Calculated properties

Q: What does r2SCAN meta-GGA give for Mn1 Nb2 Ti3 in P2_1/m, #11?
A: The mean atomic volume is 16.9 Å3/atom.

Q: What does HSE06 hybrid DFT give for Nb12 O33 W1 in C2, #5?
A: The theoretical bandgap energy is 3.52 eV.